Calculated properties

According to DFT (r2SCAN), AgMgRuF$_6$ (P-31c) has a ruthenium site moment of 0.66 μB. According to DFT (r2SCAN), NiPd$_{12}$Cu$_6$ (R-3) has a nickel site moment of 1.23 μB. According to r2SCAN+rVV10, C$_{10}$H$_{10}$Br$_2$Cl$_4$CuN$_2$ (C2/c) has a copper site moment of 0.58 μB. According to r2SCAN+rVV10, Cs$_3$Sb$_2$ (C2/c) has an antimony site moment of 0.15 μB. According to DFT (r2SCAN), ScCo$_4$Al (F-43m) has a scandium site moment of -0.31 μB, a cobalt site moment of 1.73 μB and an aluminum site moment of -0.03 μB. At the r2SCAN+U level, Rb$_2$FeCl$_2$F$_2$ (C2/m) shows an iron site moment of 3.33 μB, a chlorine site moment of 0.04 μB and a fluorine site moment of 0.05 μB. According to DFT (r2SCAN), Sr$_2$ZnSbO$_6$ (I4/m) has a zinc site moment of 0.09 μB. According to r2SCAN+rVV10, K$_4$MnNp$_3$Te$_8$ (R-3m) has a manganese site moment of 4.56 μB and a neptunium site moment of 3.71 μB. At the DFT (r2SCAN) level, HfMo$_3$Fe$_8$ (P3m1) shows a hafnium site moment of -0.28 μB. According to r2SCAN+rVV10, BaAg$_2$PuCl$_8$ (P-1) has a plutonium site moment of 3.93 μB. At the r2SCAN+rVV10 level, Na3CePu3S8 (R-3m) shows a cerium site moment of 0.30 μB and a plutonium site moment of 4.69 μB. At the DFT (r2SCAN) level, ordered Zr$_{0.75}$Ti$_{0.25}$Fe$_2$ (R3m) shows a titanium site moment of -1.27 μB. At the DFT (r2SCAN) level, Pd$_2$PtAu (R3m) shows a platinum site moment of 0.33 μB. At the DFT (r2SCAN) level, TiAgZn4 (P6/mmm) shows a titanium site moment of 0.30 μB. At the r2SCAN+rVV10 level, Rb$_3$TlPu$_2$Se$_6$ (C2/m) shows a plutonium site moment of 4.27 μB. At the r2SCAN+U level, 6H-Ba$_3$FeIr$_2$O$_9$ shows an iron site moment of 3.93 μB and an iridium site moment of 0.71 μB. At the DFT (r2SCAN) level, Fe$_2$Pd$_3$Pt (Cmcm) shows a platinum site moment of 0.38 μB. At the r2SCAN+rVV10 level, zirconium monochloride (P-3m1) shows a zirconium site moment of 0.07 μB. At the r2SCAN+rVV10 level, PuBr$_2$F (P6$_3$/mmc) shows a plutonium site moment of 4.46 μB. According to DFT (r2SCAN), MnFeCrSe$_4$ (P4$_1$22) has a manganese site moment of 4.06 μB, an iron site moment of -3.72 μB and a chromium site moment of 2.98 μB. According to DFT (r2SCAN), TiZn$_2$ (Fd-3m) has a titanium site moment of 1.05 μB. At the DFT (r2SCAN) level, Na$_4$(O$_2$)F$_5$ (C2/m) shows an oxygen site moment of 0.28 μB. At the DFT (r2SCAN) level, AlRuIrO$_6$ (P-31c) shows a ruthenium site moment of 1.12 μB, an iridium site moment of -0.07 μB and an oxygen site moment of 0.09 μB. At the DFT (r2SCAN) level, LaMn$_2$Pt$_3$ (P6/mmm) shows a lanthanum site moment of -0.11 μB, a manganese site moment of 3.91 μB and a platinum site moment of 0.25 μB.